Computed values

CdZnSSe (P3m1)
functional: Stillinger-Weber (force field)
cell volume (4 atoms): 95.28 Å³

Cs2Cm2O5 (Fmmm)
functional: DFT-r2SCAN
unit cell volume: 1759 Å³
number of atoms in the cell: 72

Cs₂Th₂As₃ (P6̄m2)
functional: rev-vdW-DF2
unit cell volume: 273.6 Å³
number of atoms in the cell: 7

ThTiGeO₆ (Cm)
functional: r2SCAN+rVV10
cell volume V (18 atoms): 225.9 Å³
volume per atom: 12.55 Å³

Zr₁₅Ru (Pm3̄m)
functional: DFT-PBEsol
unit cell volume: 342.9 Å³
number of atoms in the cell: 16

Co3NiAlSi3 (R3)
functional: DFT-r2SCAN
unit cell volume (hexagonal axes): 261.4 Å³
number of formula units Z: 3

C14 TiCr2 (P63/mmc)
functional: DFT-r2SCAN
volume of the conventional unit cell: 159.0 Å³
number of atoms in the cell: 12
volume per atom: 13.25 Å³

Ag₂In₂S₃O (Pm)
functional: DFT-PBEsol
conventional cell volume: 159.8 Å³
number of atoms in the cell: 8